First-principles data

Task: estimate the PBE0+SOC result for BeZn2Te3 (space group P3m1).
Answer: conventional cell volume 160.3 Å³ and number of atoms in the cell 6

Q: What does PBEsol give for TiNb3C2N2 (space group I4/mmm)?
A: The conventional cell volume (16 atoms) is 167.9 Å³.

Task: estimate the r2SCAN result for Ta2H (space group P23).
Answer: conventional cell volume (Z = 4) 155.6 Å³

Task: estimate the SevenNet-l3i5 (machine-learned potential) result for TiAgZnAl (space group F-43m).
Answer: conventional cell volume (16 atoms) 259.1 Å³ and volume per atom 16.19 Å³

Task: estimate the PBEsol result for hcp Ta (space group P63/mmc).
Answer: conventional cell volume 36.27 Å³ and number of atoms in the cell 2

Task: estimate the HSE06+D3 result for InGa2Te3 (space group C2/m).
Answer: conventional cell volume 782.3 Å³ and number of formula units Z 4

Task: estimate the MACE-MPA-0 (machine-learned potential) result for MnPd4Cu4 (space group I4/mmm).
Answer: conventional cell volume 249.5 Å³ and number of formula units Z 2

Q: What does PBEsol give for BaSr3Cl8 (space group Pm-3m)?
A: The conventional cell volume (12 atoms) is 342.4 Å³.

Q: What does LDA give for Ba2GeO4 (space group P21/m)?
A: The conventional cell volume is 237.0 Å³ and the number of formula units Z is 2.

Task: estimate the r2SCAN result for PdFe4 (space group C2/m).
Answer: conventional cell volume (10 atoms) 125.8 Å³

Q: What does r2SCAN give for TaMo2Sn (space group P42/mmc)?
A: The conventional cell volume (Z = 2) is 136.9 Å³.

Task: estimate the PBEsol result for YScGa2O6 (space group P-3).
Answer: conventional cell volume (Z = 3) 345.1 Å³

Task: estimate the r2SCAN+rVV10 result for Al2B2Sb3As (space group Cm).
Answer: conventional cell volume (Z = 2) 352.0 Å³

Task: estimate the r2SCAN result for KCuPtS3 (space group Cmcm).
Answer: conventional cell volume (Z = 4) 493.2 Å³ and volume per atom 20.55 Å³

Q: What does PBEsol give for ordered Mg0.5Zn0.5O (space group Pmc21)?
A: The conventional cell volume (8 atoms) is 94.63 Å³ and the volume per atom is 11.83 Å³.

Q: What does MACE-MPA-0 (machine-learned potential) give for Fe (space group Fm-3m)?
A: The conventional cell volume is 41.18 Å³, the number of atoms in the cell is 4 and the volume per atom is 10.29 Å³.

Task: estimate the MACE-MPA-0 (machine-learned potential) result for SnSe2 (space group I-42d) (remark: doubtful: it relaxed to a cell whose proportions differ from the given one's by over 8%).
Answer: conventional cell volume (Z = 4) 387.7 Å³ and volume per atom 32.31 Å³

Q: What does optB88-vdW give for LaSc (space group P4/mmm)?
A: The conventional cell volume is 61.06 Å³, the number of formula units Z is 1 and the volume per atom is 30.53 Å³.

Q: What does PET-MAD-S 1.6 (machine-learned potential) give for zincblende BP (space group F-43m)?
A: The conventional cell volume is 93.62 Å³, the number of formula units Z is 4 and the volume per atom is 11.70 Å³.

Task: estimate the r2SCAN result for BeCdGe2Bi4 (space group I-4).
Answer: conventional cell volume 502.5 Å³, number of atoms in the cell 16 and volume per atom 31.40 Å³

Task: estimate the r2SCAN+D3(BJ) result for In2Ga2AsSb3 (space group Cm).
Answer: conventional cell volume (16 atoms) 476.6 Å³

Q: What does r2SCAN give for ScTa3 (space group C2/m)?
A: The conventional cell volume (Z = 40) is 3160 Å³ and the volume per atom is 19.75 Å³.

Q: What does PBEsol give for InVO4-V?
A: The conventional cell volume is 131.4 Å³, the number of formula units Z is 2 and the volume per atom is 10.95 Å³.

Q: What does r2SCAN+U give for Sm-211 (BaSm2CuO5)?
A: The conventional cell volume is 520.2 Å³, the number of atoms in the cell is 36 and the volume per atom is 14.45 Å³.

Q: What does r2SCAN give for Ba3In8Ga3 (space group C2/m)?
A: The conventional cell volume is 791.3 Å³ and the number of formula units Z is 2.

Task: estimate the PBEsol result for Ta2W4Nb (space group R-3m).
Answer: conventional cell volume (hexagonal axes) 343.6 Å³ and number of atoms in the cell 21

Q: What does r2SCAN give for YRh2Si (space group P63/mmc)?
A: The conventional cell volume is 396.2 Å³, the number of formula units Z is 6 and the volume per atom is 16.51 Å³.

Q: What does MACE-MPA-0 (machine-learned potential) give for Ca2ScNbO6 (space group P4/mmm)?
A: The conventional cell volume is 132.9 Å³ and the number of atoms in the cell is 10.

Q: What does r2SCAN+rVV10 give for Rb31Ga(BF4)2Br24Cl6 (space group R3m)?
A: The conventional cell volume (hexagonal axes, 216 atoms) is 7525 Å³ and the volume per atom is 34.84 Å³.

Task: estimate the PBEsol result for Ag2InGaTe4 (space group I-4).
Answer: conventional cell volume (16 atoms) 502.3 Å³

Task: estimate the r2SCAN result for Ta2GaC (space group R-3m).
Answer: conventional cell volume (hexagonal axes, 12 atoms) 172.4 Å³ and volume per atom 14.37 Å³

Task: estimate the r2SCAN+rVV10 result for Sc2Si2Te3S3 (space group P1).
Answer: conventional cell volume (10 atoms) 263.9 Å³